2H-WSe2 (P63/mmc), N on Se's site next to Ta on W's site by HSE06 => defect magnetic moment μ in the q = 0 state 0 Bohr magnetons, defect magnetic moment μ in the q = -1 state 1 Bohr magnetons, defect magnetic moment μ in the q = -2 state 0 Bohr magnetons
yttrium cobalt boride Y4CoB14 (P4/mnc, tetragonal) by r²SCAN => Y-4d N(EF) per eV per Y atom 0.42, Co-3d N(EF) per eV per Co atom 1.19, B-2p N(EF) per eV per B atom 0.13
BaCu2O2(001) covered by Bi2Al4O9(001) by r2SCAN+rVV10 => work of separation W_sep 1.33 J m-2, closest atomic contact across the interface 1.90 Å, dipole potential step across the interface -0.41 eV
Sr3O(CO4) (I4/mcm, tetragonal), F on the O site (FO), Wyckoff position 4c at (0, 0, 0), growth conditions giving the defect its lowest formation energy by r2SCAN with HSE06 band edges (remark: further charges may be stable) => E_f(q = +1, EF = E_VBM) -2.26 eV